Simulation summary

hybrid DFT (HSE06) predicts that Li₂TeF₆ (space group P3̄1c) has a volume of 12 Å3/atom.
anisotropic Eliashberg theory in r2SCAN gives the Mg-Pd-In compound MgPdIn₄ (space group I4/mcm) a Tc (anisotropic Eliashberg, r2SCAN, any SOC correction included) of 0.9 K.
DFT (r2SCAN) predicts that the molybdenum manganese gallium nitride MoMnGaN (space group P3̄m1) has a shear modulus G of 68.7 GPa, a modulus of elasticity in tension of 180 GPa, a Poisson's ratio ν of 0.31, a volumetric mass density of 7.99 g/cm3, a bulk modulus B of 160 GPa and a universal anisotropy of 0.36.
SevenNet-0 (machine-learned potential) gives the Ti-Nb-Ga compound TiNbGa₆ (space group P4/mmm) a GH of 30.85 GPa, a Hill Young's modulus EH of 84.71 GPa, an elastic constant C11 of 167.3 GPa, an elastic constant C12 of 144.8 GPa, an elastic constant C13 of 62.30 GPa and an elastic constant C33 of 153.0 GPa.